TiW6 in Fmmm; EAM (force field); conventional cell volume (28 atoms): 450.5 Å³; volume per atom: 16.09 Å³